Computed values

* Li2PdAu (P4/mmm): DFT (r2SCAN) r2SCAN electron-phonon resistivity at room temperature in the lowest-resistivity direction 3.46 μΩ·cm, resistivity anisotropy ρ_max/ρ_min (r2SCAN) 1.84, electrical resistivity due to phonon scattering at 77 K, calculated with Ziman's formula and the r2SCAN functional 0.67 μΩ·cm, temperature coefficient of resistivity (TCR) due to electron-phonon scattering at room temperature, calculated with r2SCAN 0.377 % per K, Drude relaxation time at room temperature 24.1 fs, plasma energy ħω_p (r2SCAN) 7.05 eV
* triclinic Rb2CuCr4O14·2H2O (P-1): hybrid DFT (HSE06) calculated energy band gap 3.73 eV
* tetragonal ordered Cs0.5Rb0.5BrF(100) slab (I4mm), 8.3 Å film: hybrid DFT (HSE06) surface IP 5.48 eV
* tetragonal O8SiWY2 (I-4): DFT (r2SCAN) mean atomic volume 11.7 Å3/atom